GGA-PBE run on Sc4InN5 in R-3m, Ca substituting for Sc (site 2 of 2), 25% Ca (remark: doubtful) finished: total spin magnetic moment of the cell = 0.480 Bohr magnetons, largest single-site spin moment (m_max) = 0.251 Bohr magnetons
GGA-PBE run on scandium yttrium nitride (Sc₄YN₅) in C2/m, neutral vacant N site (next to 4 Sc and 2 Y), calculated in a cell of 50 atoms (remark: doubtful) finished: total spin magnetic moment of the cell = 0.333 Bohr magnetons, largest single-site spin moment (m_max) = 0.009 Bohr magnetons
GGA-PBEsol run on GeSi3 in R3m, neutral Si vacancy (next to 3 Ge and 1 Si), 28-atom cell (remark: doubtful) finished: total spin magnetic moment of the cell = 0.220 Bohr magnetons, largest single-site spin moment (m_max) = 0.036 Bohr magnetons
rev-vdW-DF2 run on Ge₃Si₃N₈ in Pm, neutral vacant Si site (site 1 of 3), calculated in a cell of 28 atoms finished: total spin magnetic moment of the cell = 3.999 Bohr magnetons, largest single-site spin moment (m_max) = 0.654 Bohr magnetons
AM05 run on sodium strontium cadmium antimonide (Na₂SrCdSb₂) in Pmc2₁, neutral vacant Sb site (next to 2 Cd, 6 Na and 1 Sr), calculated in a cell of 24 atoms (remark: doubtful) finished: total spin magnetic moment of the cell = 0.332 Bohr magnetons, largest single-site spin moment (m_max) = 0.022 Bohr magnetons
GGA-PBEsol run on GaAl3O6 in Cm, N substituting for O (site 1 of 6), 1 in 18 finished: total spin magnetic moment of the cell = 1 Bohr magnetons, largest single-site spin moment (m_max) = 0.563 Bohr magnetons
HSE run on indium gallium sulfide (InGaS₃) in R3c, neutral vacant Ga site, calculated in a cell of 40 atoms (remark: doubtful) finished: total spin magnetic moment of the cell = 3 Bohr magnetons
r²SCAN run on SiSn in Pmm2, As substitutional on Sn (site 3 of 4), 25% As substitution (remark: doubtful) finished: total spin magnetic moment of the cell = 0.259 Bohr magnetons, largest single-site spin moment (m_max) = 0.086 Bohr magnetons
AM05 run on vacancy-ordered double perovskite cesium hexaiodoplatinate(IV), neutral Pt self-interstitial, calculated in a cell of 36 atoms (remark: doubtful) finished: total spin magnetic moment of the cell = 0.160 Bohr magnetons, largest single-site spin moment (m_max) = 0.021 Bohr magnetons
DFT-LDA run on beta-trigermanium tetranitride, neutral vacant N site (site 2 of 2), calculated in a cell of 28 atoms (remark: doubtful) finished: total spin magnetic moment of the cell = 0.323 Bohr magnetons, largest single-site spin moment (m_max) = 0.069 Bohr magnetons
r²SCAN run on beryllium zinc selenide (BeZnSe₂) in P3m1, neutral vacant Be site, calculated in a cell of 36 atoms (remark: doubtful: the moment doesn't fit the electron count, so bands are partly filled on this k-mesh) finished: total spin magnetic moment of the cell = 0.738 Bohr magnetons, largest single-site spin moment (m_max) = 0.076 Bohr magnetons
PBEsol+D3(BJ) run on alpha-silver gallate, N substitutional on O, site fraction 1/14 (remark: doubtful: the moment doesn't fit the electron count, so bands are partly filled on this k-mesh) finished: total spin magnetic moment of the cell = 0.773 Bohr magnetons, largest single-site spin moment (m_max) = 0.107 Bohr magnetons
GGA-PBE run on Ga5P2AsSb2 in Cm, neutral Ga-on-Sb antisite (site 2 of 2), 30-atom cell finished: total spin magnetic moment of the cell = 0.000 Bohr magnetons, largest single-site spin moment (m_max) = 0.000 Bohr magnetons
GGA-PBE run on cadmium tin fluoride (CdSnF₆) in R3̄, Al substitutional on Sn, site fraction 1/4 finished: total spin magnetic moment of the cell = 1 Bohr magnetons, largest single-site spin moment (m_max) = 0.117 Bohr magnetons
GGA-PBE run on Zn₆S₅Se in P1, neutral vacant Zn site (site 4 of 6), calculated in a cell of 24 atoms (remark: doubtful: the moment doesn't fit the electron count, so bands are partly filled on this k-mesh) finished: total spin magnetic moment of the cell = 0.546 Bohr magnetons, largest single-site spin moment (m_max) = 0.113 Bohr magnetons
LAK run on mercury magnesium sulfide (HgMg₄S₅) in Cm, Cl substitutional on S (site 2 of 5), site fraction 1/15 (remark: doubtful: the moment doesn't fit the electron count, so bands are partly filled on this k-mesh) finished: total spin magnetic moment of the cell = 0.556 Bohr magnetons, largest single-site spin moment (m_max) = 0.059 Bohr magnetons